[DFT (PBEsol)] Cs2CuNbSe4 in Fddd: unit cell volume (64 atoms) = 2083 Å³
[DFT (r2SCAN)] CdHgZn2Te4 in #82: unit cell volume = 507.8 Å³, number of formula units Z = 2, volume per atom = 31.74 Å³
[DFT (PBEsol)] YAgSe2 in #164: unit cell volume = 91.65 Å³, number of formula units Z = 1
[DFT (r2SCAN)] NASICON-type KZr2(AsO4)3: unit cell volume (hexagonal axes, Z = 6) = 1770 Å³, volume per atom = 16.39 Å³
[DFT (r2SCAN)] Sc4Te3 in I-43d: unit cell volume (28 atoms) = 646.8 Å³, volume per atom = 23.10 Å³
[hybrid DFT (HSE06)] Li2PbGeS4 in #121: unit cell volume = 333.3 Å³, number of formula units Z = 2
[DFT (r2SCAN)] Yb3Cd2As2Se2 in R-3m: unit cell volume (hexagonal axes, Z = 3) = 657.2 Å³, volume per atom = 24.34 Å³
[r2SCAN+rVV10] Zr3Te4 in #164: unit cell volume (7 atoms) = 185.8 Å³